Simulation summary

[hybrid DFT (HSE06)] SrAg₂SiSe₄ [No. 23]: cell volume (Z = 2) = 406.7 Å³
[revTPSS] LaFeB [No. 139]: cell volume = 214.1 Å³, number of atoms in the cell = 12, volume per atom = 17.84 Å³
[DFT (PBEsol)] Na₅AuBr₂Cl₂ [No. 12]: cell volume (20 atoms) = 488.4 Å³
[hybrid DFT (HSE06)] InAl₃P₄ [No. 8]: cell volume = 347.0 Å³, number of formula units Z = 2, volume per atom = 21.69 Å³
[DFT (LDA)] In6PAs5 [P3m1]: cell volume (Z = 1) = 323.2 Å³
[PET-OMAD-S (machine-learned potential)] Al2PAs [P-4m2]: cell volume (4 atoms) = 86.49 Å³
[optB88-vdW] SnAsTe₃ [No. 11]: cell volume = 333.6 Å³, number of formula units Z = 2
[DFT (PBE)] ScYGa2N4 [R3m]: cell volume (hexagonal axes) = 274.5 Å³, number of atoms in the cell = 24
[r2SCAN+U] K₃Mn₄F₁₂ [No. 123]: cell volume = 277.4 Å³, number of formula units Z = 1
[DFT (r2SCAN)] Ca₂Cd₃Zn [No. 194]: cell volume = 282.8 Å³, number of formula units Z = 2
[SCAN] SrAl2Si2 [P-3m1]: cell volume (Z = 1) = 112.7 Å³, volume per atom = 22.54 Å³
[r2SCAN+rVV10] Au₃I₂Cl [No. 67]: cell volume = 709.4 Å³, number of atoms in the cell = 24